AlAuTa (P4/nmm, #129) | r2SCAN | imaginary part of the interband dielectric function at 3 eV: 13 | imaginary part of the interband dielectric function at 5 eV: 15
AlCu6Si (Pmm2, #25) | r2SCAN | imaginary part of the interband dielectric function at 0.5 eV: 94 | imaginary part of the interband dielectric function at 0.75 eV: 50 | imaginary part of the interband dielectric function at 1 eV: 21 | imaginary part of the interband dielectric function at 1.25 eV: 11 | imaginary part of the interband dielectric function at 1.5 eV: 7.9 | imaginary part of the interband dielectric function at 2 eV: 4.5
Au3La4Sb8 (P-4m2, #115) | r²SCAN+rVV10 | imaginary part of the interband dielectric function at 0.5 eV: 35 | imaginary part of the interband dielectric function at 0.75 eV: 28 | imaginary part of the interband dielectric function at 1 eV: 18 | imaginary part of the interband dielectric function at 1.25 eV: 14 | imaginary part of the interband dielectric function at 1.5 eV: 12 | imaginary part of the interband dielectric function at 2 eV: 17
Ag4Mg2YZn (R-3m, #166) | r2SCAN | imaginary part of the interband dielectric function at 0.5 eV: 98 | imaginary part of the interband dielectric function at 0.75 eV: 50 | imaginary part of the interband dielectric function at 1 eV: 34 | imaginary part of the interband dielectric function at 1.25 eV: 24 | imaginary part of the interband dielectric function at 1.5 eV: 14 | imaginary part of the interband dielectric function at 2 eV: 9.9